First-principles data

[DFT-r2SCAN] Re47Pt (space group P-62m): cell volume V = 705.6 Å³, number of atoms in the cell = 48, volume per atom = 14.70 Å³
[N12] Co2Nb3Si4W (space group C2): volume of the conventional unit cell = 275.9 Å³, number of atoms in the cell = 20
[DFT-HSE06] Nb2Si2W (space group P4/mbm): unit cell volume (Z = 2) = 151.3 Å³
[DFT-r2SCAN] CdMgSn4Y6 (space group P4/mmm): unit-cell volume = 321.3 Å³, number of formula units Z = 1